DFT results

[HSE06] bowieite (Rh2S3): calculated Eg^dir = 1.173 eV [measured: band gap 0.8 eV (orthorhombic, thermal gap)]
[r2SCAN] Co5RhIr4 [P-1] (remark: metallic, and in good metals electrons carry most of the heat): B/G ratio = 1.76, longitudinal wave velocity = 5.38 km/s, transverse wave speed cT = 3.05 km/s, Debye sound velocity vD = 3.40 km/s, θ_Debye = 434 K, κL,min = 1.2 W/m·K
[r2SCAN] YSc4Mg15 [P4/mmm]: electronic DOS at the Fermi energy = 0.86 per eV per atom
[r2SCAN] FeCoNi2 [P4/mmm]: mean atomic volume = 10.8 A^3/atom